Calculated properties

## La4Cu3MoO12 (P21/m)
r2SCAN results
rigidity modulus: 44.6 GPa
E: 119 GPa
Poisson coefficient: 0.33
theoretical density: 5.75 g/cm^3
bulk modulus B: 115 GPa
Ranganathan–Ostoja-Starzewski anisotropy index: 0.13